Simulation summary

| crystal | space group | case | method | remark | result |
|---|---|---|---|---|---|
| BIn2P3 | No. 119 | -1.2% biaxial strain in the (001) plane | DFT (PBEsol) | - | lowest optical phonon at the zone centre (negative if imaginary) 48.88 cm⁻¹; mean lattice thermal conductivity at 300 K 8.561 W/(m K); lattice thermal conductivity across the c axis at 300 K 10.93 W/(m K); mean lattice thermal conductivity at 300 K with a single isotope of each element 8.610 W/(m K) |
| NbSiTi | No. 139 | on the lattice of ZrTiSi | DFT (PBEsol) | - | lowest optical phonon at the zone centre (negative if imaginary) 107.3 cm⁻¹ |
| In2O3 | No. 194 | - | LC-ωPBE+SOC | - | lowest optical phonon at the zone centre (negative if imaginary) 71.01 cm⁻¹ |
| AlV2 | No. 63 | - | HISS | - | lowest optical phonon at the zone centre (negative if imaginary) -152.6 cm⁻¹ |
| Al2AsIn2Sb3 | No. 115 | - | HSEsol | - | lowest optical phonon at the zone centre (negative if imaginary) 48.42 cm⁻¹ |
| HfMoSe2Te2 | No. 187 | - | DFT-LDA | - | lowest optical phonon at the zone centre (negative if imaginary) 25.31 cm⁻¹ |
| Cr3Si | Pm-3n | -1.2% biaxial strain in the (001) plane | DFT (PBEsol) | - | lowest optical phonon at the zone centre (negative if imaginary) 221.9 cm⁻¹ |
| Cd2HgZnS4 | R3m | - | PET-OMat-S (machine-learned potential) | - | lowest optical phonon at the zone centre (negative if imaginary) 27.16 cm⁻¹ |
| GeSi | No. 69 | at 3 GPa | Tersoff (force field) | doubtful: it relaxed to a cell whose proportions differ from the given one's by over 8% | lowest optical phonon at the zone centre (negative if imaginary) 199.6 cm⁻¹ |
| Al3As2InP2 | No. 38 | +3.6% uniaxial strain along [100] | r2SCAN meta-GGA | - | lowest optical phonon at the zone centre (negative if imaginary) 61.60 cm⁻¹; mean lattice thermal conductivity at 300 K 27.60 W/(m K); mean lattice thermal conductivity at 300 K with a single isotope of each element 27.65 W/(m K) |
| Bi3Ca2 | No. 71 | - | r2SCAN meta-GGA | - | lowest optical phonon at the zone centre (negative if imaginary) 36.28 cm⁻¹ |
| F6InZn | No. 148 | +3.6% shear strain between [0001] and [1-100] | r2SCAN meta-GGA | - | lowest optical phonon at the zone centre (negative if imaginary) 110.2 cm⁻¹ |
| Ag2CdSe4Si | No. 121 | -0.5% uniaxial strain along [001] | r2SCAN meta-GGA | - | lowest optical phonon at the zone centre (negative if imaginary) 26.95 cm⁻¹ |
| Ag3TaTe4 | No. 215 | - | r2SCAN meta-GGA | - | lowest optical phonon at the zone centre (negative if imaginary) 36.20 cm⁻¹; mean lattice thermal conductivity at 300 K 2.477 W/(m K); mean lattice thermal conductivity at 300 K with a single isotope of each element 2.488 W/(m K) |
| MoPt2-type Ni2V | - | +3% uniaxial strain along [001], other dimensions held | PET-OMAD-S (machine-learned potential) | - | lowest optical phonon at the zone centre (negative if imaginary) 182.5 cm⁻¹ |
| B2S3 | No. 36 | - | r2SCAN+D3(BJ) | - | lowest optical phonon at the zone centre (negative if imaginary) 163.9 cm⁻¹; mean electronic relative permittivity 6.781; long-wavelength refractive index (mean over directions) 2.604 |